Crystal; Space group; Theory; Remark; Magnetic moment per formula unit [μB]
CsCoS2; Immm; TM; other calculations of this phase find no net moment; 3.34
SrInI3 (strontium indium iodide); Cmcm; r²SCAN+rVV10; -; 0.00
BaLuCuFeO5; P4mm; MS-PBEl; not the ground state; 4.89
BiAl2AsO6; P-1; r²SCAN+rVV10; -; 0.00
Sr2CoMnO5 (strontium cobalt manganese oxide); Pmc2_1; r2SCAN; -; 0.00
LiAlS2 (lithium aluminum sulfide); I-42d; r2SCAN; -; 0.00
Mn2MgF6 (manganese magnesium fluoride); P-3m1; PBE; not the ground state; 10.00
Cu2AlTeI3; Cm; HSE06+D3; -; 0.00
Cu2FeI4 (copper iron iodide); I-42m; PBEsol+SOC; -; 0.00
ThSiO4; I41/amd; r2SCAN; -; 0.00
Na14Mn2O9 (sodium manganese oxide); P-3; r²SCAN+U; -; 10.0
WMnO4 (tungsten manganese oxide); Cmmm; optB88-vdW; -; 0.00
Hf3NiGe3 (hafnium nickel germanide); C2/m; r2SCAN; -; 0.00
CsGaS2-mC16; -; r²SCAN+rVV10; -; 0.00
CoCrS2; R3m; r²SCAN+rVV10; -; 1.0
Sr-Pd-Ga compound Sr2PdGa3; P-6m2; r2SCAN; -; 0.00
Ti-V-Tc compound TiV2Tc2; I4/mmm; r2SCAN; -; 0.00
SrHfSnS5 (strontium hafnium tin sulfide); Imma; r2SCAN; -; 0.00
TbNiC2 (terbium nickel carbide); Amm2; PBEsol; other calculations of this phase find no net moment; 5.92
MgZnGe (magnesium zinc germanide); F-43m; r2SCAN; -; 0.00
LuSc(BO3)2; R-3; PBE; -; 0.00
TiCu2Au3; P4/mmm; r2SCAN; -; 0.95
Mn2GaN (manganese gallium nitride); P6_3/mmc; r2SCAN; -; 0.00
wurtz-stannite Ag2CdGeS4; -; r2SCAN; -; 0.00